First-principles data

crystal & space group & case & theory & remark & result \\
\hline
NaYSe2 & R-3m & - & PBEsol on HSE06 bands with spin–orbit coupling & - & isotropic average of the electron mobility at T = 300 K 37.91 cm²/Vs; μ$_n$ (⊥ c, T = 300 K) 41.30 cm²/Vs; electron mobility parallel to c at 300 K 31.13 cm²/Vs; average electron mobility in the strained plane at 300 K 41.30 cm²/Vs; electron drift mobility at 300 K, perpendicular to the strain plane 31.13 cm²/Vs; 300 K hole mobility μ$_p$, avg. over crystal directions 32.56 cm²/Vs \\
Ni$_8$Sr$_8$O$_{23}$ & Pm, no. 6 & - & r²SCAN+U & - & ρ 5.28 g cm⁻³; E$_{compound}$ − E$_{competing}$ phases 30 meV/atom \\
BaNaP & P6$_3$/mmc, no. 194 & element: Ba & a learned potential, harmonic, on a structure that the potential relaxed and DFT didn't & - & lowest Γ-point optical phonon frequency from a machine-learned potential (negative if imaginary) -34 cm^-1; highest Γ-point phonon frequency without LO-TO splitting (machine-learning potential) 266 cm^-1; phonon ω$_{min}$ over cell-doubling q (ML potential, < 0 if imaginary) -43 cm^-1; largest imaginary phonon frequency from a machine-learning potential (given as negative, 0 if none) -43 cm^-1; maximum phonon frequency (machine-learning potential) 304 cm^-1 \\
CuAu-ordered Ga$_{0.5}$Al$_{0.5}$As & P$\bar{4}$m2, no. 115 & (110) in-plane biaxial strain of +2.4% & DFT (PBEsol) & - & calculated smallest direct gap 0.695 eV \\
YSbTe4 & P4/nmm & - & DFT-LDA & - & ρ 7.11 g cm⁻³; D(E$_F$) 0.25 per eV per atom \\
K4VP2I2 & P42/m & - & r2SCAN meta-GGA & the magnetic order is undecided & magnetic moment per atom 0.11 Bohr magnetons per atom \\
Ni$_2$CeKP$_2$ & P$\bar{3}$m1, no. 164 & - & r2SCAN meta-GGA & - & formation energy per atom -0.87 eV per atom \\
IrO2 & Pa-3 & (110) surface, 8.6 Å film & DFT (PBEsol) & - & electron work function 5.25 eV \\